Simulation summary

We ran r2SCAN on tetragonal LaYCo4B4 (space group P4/mmm) and found that its DOS at the Fermi level is 0.39 per eV per atom.
We ran r2SCAN on a (21-30) slab of hexagonal Pr4NS3Cl3 (space group P63mc) (top layer Cl (out of SCl), then SCl (out of PrNSCl), half a plane of Pr, half a plane of Pr, SCl, half a plane of Pr, PrN (out of PrNSCl), S (out of SCl) and SCl) and found that its shift of the outer Cl atoms toward the vacuum, relative to the slab midplane is -0.07 Å.